Simulation summary

Sc4BN5 (C2/m) was studied in DFT-PBE, where its conventional cell volume equals 212.1 Å³ and its number of formula units Z equals 2.
Within DFT-PBEsol, ordered MgSn₀.₅Ge₀.₅O₃ (R3, No. 146) is found to have a conventional cell volume (hexagonal axes) of 311.2 Å³, a number of atoms in the cell of 30 and a volume per atom of 10.37 Å³.
Ca₃Hf₂SnN₆ (C2/m, No. 12) was studied in LAK, where its conventional cell volume (24 atoms) equals 319.0 Å³ and its volume per atom equals 13.29 Å³.
Within DFT (LDA), ScTe (P6̄m2, No. 187) is found to have a conventional cell volume of 47.44 Å³ and a number of atoms in the cell of 2.